Computed values

crystal  case  method  remark  vertical charge transition level above the VBM, charge +1 to +2 [eV]  energy separation from the vertical +1 → +2 level up to the conduction band edge [eV]
amorphous N57.14Si42.86  point defect W_{Si}, site-averaged  HSE06  this method missed its lab check in oxides; a learned potential made the glass; often inside a band  0.11  4.10